hexagonal AlSb3Sc2 (space group P-6m2, no. 187) / optB88-vdW / volume of the unit cell (Z = 1): 155.1 Å³
IrO2 (space group P42/mnm) / LDA / cell volume V: 61.63 Å³ / number of formula units Z: 2 / volume per atom: 10.27 Å³
monoclinic BaLi4O4Sr (space group C2/m, no. 12) / rigid-ion Morse (force field) / cell volume: 248.8 Å³ / number of formula units Z: 2
YScSeS (space group R3m) / r2SCAN / conventional cell volume (hexagonal axes): 251.0 Å³ / number of formula units Z: 3
trigonal S2SeSn3 (space group P-3m1, no. 164) / PBE / conventional cell volume (Z = 1): 158.9 Å³ / volume per atom: 26.49 Å³
tetragonal Sc2Si (space group P4/nmm, no. 129) / r2SCAN / conventional cell volume: 121.7 Å³ / number of formula units Z: 2 / volume per atom: 20.29 Å³
trigonal CrFe2 (space group P-3m1, no. 164) / r2SCAN / unit cell volume (3 atoms): 34.35 Å³
Ti3Zn2 (space group I4/mmm) / r2SCAN / unit-cell volume: 158.0 Å³ / number of atoms in the cell: 10
rhombohedral Fe3Mn3Si2 (space group R3m, no. 160) / r2SCAN / cell volume (hexagonal axes): 285.8 Å³ / number of atoms in the cell: 24 / volume per atom: 11.91 Å³
monoclinic As2BiLa4Sb (space group P2/m, no. 10) / r2SCAN / conventional cell volume: 262.0 Å³ / number of formula units Z: 1
Ti8Rh7Al15 (space group Imm2) / r2SCAN / volume of the unit cell: 897.6 Å³ / number of formula units Z: 2
monoclinic Ge2P3SbZn2 (space group C2, no. 5) / HSE06 / unit cell volume: 351.6 Å³ / number of formula units Z: 2
SrCaPt2Mg (space group Imm2) / PET-MAD-S 1.6 (machine-learned potential) / unit cell volume (10 atoms): 233.6 Å³
rhombohedral BeCl6K2Mn (space group R32, no. 155) / r2SCAN+U+rVV10 / unit-cell volume (hexagonal axes): 919.5 Å³ / number of formula units Z: 3 / volume per atom: 30.65 Å³
orthorhombic BaO3Zn2 (space group Immm, no. 71) / r2SCAN / cell volume V (Z = 2): 159.4 Å³
calcite-type CO3Zn / rev-vdW-DF2 / unit cell volume (hexagonal axes, Z = 6): 285.0 Å³ / volume per atom: 9.500 Å³